Ca4VO5 [R-3m] by r2SCAN meta-GGA -> spin-spiral energy gain over the lowest collinear state 0.0 meV per magnetic atom, canting angle from collinear alignment of the spin spiral's closest spins that rotate relative to each other 0.00 degrees, turn angle per unit length of the magnetic spiral 0 ° per nm